First-principles data

- Ag4Zn2Al3 (space group C2/m): DFT (r2SCAN) unscreened plasma energy of free electrons 6.47 eV, least unscreened plasma energy over polarisations 6.24 eV, lowest plasmon 11.03 eV, plasmonic quality −ε1/ε2 at 633 nm 0.51, sunlight absorbed by an opaque piece 26 %, daylight through a 10 nm film 15 %
- NiPd2Pt2 (space group I4/mmm): DFT (r2SCAN) unscreened plasma energy of free electrons 6.66 eV, least unscreened plasma energy over polarisations 5.78 eV, lowest plasmon 23.49 eV, plasmonic quality −ε1/ε2 at 633 nm 0.92, sunlight absorbed by an opaque piece 24 %, daylight through a 10 nm film 21 %
- Mn3Co (space group P4/mmm): DFT (r2SCAN) unscreened plasma energy of free electrons 3.65 eV, least unscreened plasma energy over polarisations 3.52 eV, lowest plasmon 14.63 eV, sunlight absorbed by an opaque piece 46 %, daylight through a 10 nm film 16 %, width of hyperbolic range 0.00 eV
- CaCuZn (space group Pmma): DFT (r2SCAN) unscreened plasma energy of free electrons 6.31 eV, least unscreened plasma energy over polarisations 5.75 eV, lowest plasmon 10.88 eV, plasmonic quality −ε1/ε2 at 633 nm 2.0, sunlight absorbed by an opaque piece 24 %
- Hf2TiC2 (space group C2/m): DFT (r2SCAN) unscreened plasma energy of free electrons 3.21 eV, least unscreened plasma energy over polarisations 2.34 eV, lowest plasmon 19.97 eV, sunlight absorbed by an opaque piece 51 %, daylight through a 10 nm film 35 %, width of hyperbolic range 0.00 eV
- HfTaFe2 (space group P4/mmm): DFT (r2SCAN) unscreened plasma energy of free electrons 4.08 eV, lowest plasmon 20.31 eV, sunlight absorbed by an opaque piece 44 %, daylight through a 10 nm film 18 %, width of hyperbolic range 0.00 eV, mean interband ε2 from 800 to 2500 nm 28
- Sr3Pt2Si2 (space group Immm): DFT (r2SCAN) unscreened plasma energy of free electrons 3.33 eV, least unscreened plasma energy over polarisations 1.50 eV, lowest plasmon 8.09 eV, plasmonic quality −ε1/ε2 at 633 nm 0.56, sunlight absorbed by an opaque piece 44 %
- Sc3CuGa2 (space group P-3m1): DFT (r2SCAN) unscreened plasma energy of free electrons 2.75 eV, least unscreened plasma energy over polarisations 2.61 eV, lowest plasmon 13.87 eV, sunlight absorbed by an opaque piece 48 %, daylight through a 10 nm film 25 %, width of hyperbolic range 0.00 eV
- BaCuGe (space group P213): DFT (r2SCAN) unscreened plasma energy of free electrons 1.88 eV, lowest plasmon 0.99 eV, width of clear window above plasmon 0.00 eV, sunlight absorbed by an opaque piece 52 %, daylight through a 10 nm film 26 %, mean interband ε2 from 800 to 2500 nm 21
- Ti5NbPt2 (space group P-4m2): DFT (r2SCAN) unscreened plasma energy of free electrons 3.28 eV, least unscreened plasma energy over polarisations 2.94 eV, lowest plasmon 13.48 eV, plasmonic quality −ε1/ε2 at 633 nm 0.32, sunlight absorbed by an opaque piece 36 %, daylight through a 10 nm film 18 %
- BaYMn2S5 (space group P4/mmm): DFT (r2SCAN) unscreened plasma energy of free electrons 2.55 eV, least unscreened plasma energy over polarisations 0.13 eV, lowest plasmon 1.10 eV, interband onset 1.77 eV, width of clear window above plasmon 0.68 eV, sunlight absorbed by an opaque piece 72 %
- Zr2Ni3AgAl2 (space group P3m1): DFT (r2SCAN) unscreened plasma energy of free electrons 3.26 eV, least unscreened plasma energy over polarisations 1.64 eV, lowest plasmon 14.83 eV, sunlight absorbed by an opaque piece 49 %, daylight through a 10 nm film 22 %, width of hyperbolic range 0.00 eV
- ZrCoZnIn (space group F-43m): DFT (r2SCAN) unscreened plasma energy of free electrons 1.99 eV, lowest plasmon 14.32 eV, sunlight absorbed by an opaque piece 46 %, daylight through a 10 nm film 24 %, mean interband ε2 from 800 to 2500 nm 34
- AgCoSe4 (space group P2/m): DFT (r2SCAN) unscreened plasma energy of free electrons 1.53 eV, least unscreened plasma energy over polarisations 0.74 eV, lowest plasmon 19.58 eV, interband onset 0.36 eV, plasmonic quality −ε1/ε2 at 633 nm 0.02, sunlight absorbed by an opaque piece 50 %
- La3Pd2Sn3 (space group Cmcm): DFT (r2SCAN) unscreened plasma energy of free electrons 2.27 eV, least unscreened plasma energy over polarisations 1.68 eV, lowest plasmon 12.40 eV, sunlight absorbed by an opaque piece 51 %, daylight through a 10 nm film 28 %, width of hyperbolic range 0.00 eV
- La6SnGe (space group P4/mmm): DFT (r2SCAN) unscreened plasma energy of free electrons 4.14 eV, least unscreened plasma energy over polarisations 4.06 eV, lowest plasmon 10.24 eV, plasmonic quality −ε1/ε2 at 633 nm 0.26, sunlight absorbed by an opaque piece 36 %, daylight through a 10 nm film 24 %
- Ru6ZnAl5 (space group Immm): DFT (r2SCAN) unscreened plasma energy of free electrons 6.17 eV, least unscreened plasma energy over polarisations 5.79 eV, lowest plasmon 20.77 eV, plasmonic quality −ε1/ε2 at 633 nm 1.9, sunlight absorbed by an opaque piece 29 %, daylight through a 10 nm film 63 %
- Ca2Rh2Bi (space group C2/c): DFT (r2SCAN) unscreened plasma energy of free electrons 2.43 eV, least unscreened plasma energy over polarisations 1.77 eV, lowest plasmon 11.15 eV, sunlight absorbed by an opaque piece 47 %, daylight through a 10 nm film 29 %, width of hyperbolic range 0.00 eV
- Sc2Pd4GaAl (space group P4/mmm): DFT (r2SCAN) unscreened plasma energy of free electrons 5.79 eV, lowest plasmon 12.89 eV, plasmonic quality −ε1/ε2 at 633 nm 0.84, sunlight absorbed by an opaque piece 39 %, daylight through a 10 nm film 55 %, width of hyperbolic range 0.00 eV
- MnRhGe (space group P-62m): DFT (r2SCAN) unscreened plasma energy of free electrons 3.67 eV, least unscreened plasma energy over polarisations 2.60 eV, lowest plasmon 18.98 eV, sunlight absorbed by an opaque piece 46 %, daylight through a 10 nm film 25 %, width of hyperbolic range 0.13 eV
- Zr2TaNi (space group P4/mmm): DFT (r2SCAN) unscreened plasma energy of free electrons 3.85 eV, least unscreened plasma energy over polarisations 3.47 eV, lowest plasmon 18.05 eV, plasmonic quality −ε1/ε2 at 633 nm 0.45, sunlight absorbed by an opaque piece 34 %, daylight through a 10 nm film 20 %
- Rb2NaZnF6 (space group Fm-3m): DFT (r2SCAN) unscreened plasma energy of free electrons 0.70 eV, lowest plasmon 0.61 eV, width of clear window above plasmon 0.24 eV, sunlight absorbed by an opaque piece 88 %, daylight through a 10 nm film 94 %, mean interband ε2 from 800 to 2500 nm 1.4
- Ga4Al2Bi (space group C2/m): DFT (r2SCAN) unscreened plasma energy of free electrons 8.42 eV, least unscreened plasma energy over polarisations 7.31 eV, lowest plasmon 14.17 eV, plasmonic quality −ε1/ε2 at 633 nm 1.5, sunlight absorbed by an opaque piece 14 %, daylight through a 10 nm film 9 %
- Ti2AlB2 (space group P4/mbm): DFT (r2SCAN) unscreened plasma energy of free electrons 2.90 eV, least unscreened plasma energy over polarisations 2.18 eV, lowest plasmon 20.11 eV, sunlight absorbed by an opaque piece 48 %, daylight through a 10 nm film 20 %, width of hyperbolic range 0.00 eV
- Ba4PdPtCl2 (space group P2/m): r2SCAN+rVV10 unscreened plasma energy of free electrons 2.79 eV, least unscreened plasma energy over polarisations 1.33 eV, lowest plasmon 1.41 eV, interband onset 0.59 eV, width of clear window above plasmon 0.00 eV, sunlight absorbed by an opaque piece 70 %
- Ti4Ag3 (space group I4/mmm): DFT (r2SCAN) unscreened plasma energy of free electrons 3.99 eV, lowest plasmon 11.07 eV, plasmonic quality −ε1/ε2 at 633 nm 0.10, sunlight absorbed by an opaque piece 39 %, daylight through a 10 nm film 16 %, width of hyperbolic range 0.00 eV
- Tb2MgGe2 (space group P4/mbm): DFT (r2SCAN) unscreened plasma energy of free electrons 2.68 eV, least unscreened plasma energy over polarisations 2.34 eV, lowest plasmon 14.77 eV, sunlight absorbed by an opaque piece 53 %, daylight through a 10 nm film 23 %, width of hyperbolic range 0.00 eV
- La6Sb2PSe3 (space group C2/m): r2SCAN+rVV10 unscreened plasma energy of free electrons 3.09 eV, least unscreened plasma energy over polarisations 2.72 eV, lowest plasmon 1.37 eV, width of clear window above plasmon 0.31 eV, sunlight absorbed by an opaque piece 61 %, daylight through a 10 nm film 55 %
- Ba2Ag6ZnGa (space group R-3m): DFT (r2SCAN) unscreened plasma energy of free electrons 3.47 eV, least unscreened plasma energy over polarisations 3.26 eV, lowest plasmon 8.84 eV, plasmonic quality −ε1/ε2 at 633 nm 0.72, sunlight absorbed by an opaque piece 36 %, daylight through a 10 nm film 37 %
- Ni5P2 (space group Ibam): DFT (r2SCAN) unscreened plasma energy of free electrons 3.48 eV, least unscreened plasma energy over polarisations 2.96 eV, lowest plasmon 20.79 eV, plasmonic quality −ε1/ε2 at 633 nm 0.23, sunlight absorbed by an opaque piece 42 %, daylight through a 10 nm film 27 %
- TbPt2Si2 (space group I4/mmm): DFT (r2SCAN) unscreened plasma energy of free electrons 5.26 eV, least unscreened plasma energy over polarisations 4.82 eV, plasmonic quality −ε1/ε2 at 633 nm 0.25, sunlight absorbed by an opaque piece 40 %, daylight through a 10 nm film 35 %, mean interband ε2 from 800 to 2500 nm 30
- Mg8Pd2In (space group C2/m): DFT (r2SCAN) unscreened plasma energy of free electrons 5.19 eV, least unscreened plasma energy over polarisations 4.22 eV, lowest plasmon 11.71 eV, plasmonic quality −ε1/ε2 at 633 nm 1.1, sunlight absorbed by an opaque piece 23 %, daylight through a 10 nm film 21 %